First-principles data

ZnBa$_{8}$ in No. 69
functional: r²SCAN
mean Bader basin volume (Ba): 60.4 Å³
mean Bader basin volume (Zn): 57.1 Å³